{"formula": "Ga2ZrBr4Cl2", "sg": "C2/m", "xc": "r²SCAN+rVV10", "formation energy relative to the convex hull [meV/atom]": 65, "cohesive energy [eV per atom]": 3.54, "calculated density [g/cc]": 3.81}
{"formula": "WPd12In3", "sg": "P4/mmm", "case": "neutral Pd vacancy (site 5 of 5), 32-atom cell, from the pure elements", "xc": "rev-vdW-DF2", "remark": "doubtful: it includes the strain energy of another functional's geometry", "E_form [eV]": 1.16}
{"formula": "Y5Zr", "sg": "Cmmm", "xc": "r2SCAN", "yttrium 4d occupation number per atom": 2.1, "band center ε_4d − EF of occupied Y states [eV]": -1.01, "zirconium 4d occupation number per atom": 3.0, "band center ε_4d − EF of occupied Zr states [eV]": -0.90}
{"formula": "EuNiSi3", "sg": "I4mm", "case": "on the lattice of EuNiGe3", "xc": "PBEsol", "remark": "doubtful: the average over energy may be far from the value at the Fermi level itself, and can even change the other way", "N(E) within ~0.2 eV of EF [states/eV per atom]": 0.691, "spin polarisation near the Fermi level [%]": 53.38}
{"formula": "hafnium nitride bromide/bismuth oxybromide heterobilayer", "xc": "r²SCAN+rVV10 with HSE06 band edges", "remark": "this method failed a lab check: barrier for holes", "valence band offset Ev(BiOBr) − Ev(HfNBr) [eV]": -0.943}
{"formula": "TlCu5V3O13", "sg": "P-1", "xc": "r²SCAN shifted to the HSE06 gap", "n(589 nm) at 20° from c": 2.28, "refractive index at 589 nm in a direction 19° from the a axis": 2.36, "n (λ = 589 nm, E at 16° to b)": 2.43}
{"formula": "Na2CaCl4", "sg": "Cmmm", "xc": "PET-OMat-S (machine-learned potential)", "modulus of rigidity (Hill average) [GPa]": 9.53, "VRH-averaged elastic modulus E [GPa]": 23.63, "νH": 0.240, "polycrystalline longitudinal sound velocity [km s⁻¹]": 3.751, "isotropic aggregate VS [km s⁻¹]": 2.194, "Debye temperature from elastic constants [K]": 240.5}
{"formula": "MgCdZnO3", "sg": "P3m1", "xc": "PBEsol", "lowest ω_opt(Γ) (< 0 if imaginary) [cm^-1]": 46.57, "directionally averaged lattice thermal conductivity κL at 300 K [W/(m·K)]": 15.15, "in-plane (⊥ c) lattice thermal conductivity at 300 K [W/(m·K)]": 18.91, "κL,c(300 K) [W/(m·K)]": 7.620, "lattice thermal conductivity (κxx + κyy + κzz)/3 at 300 K with one isotope per element [W/(m·K)]": 16.08}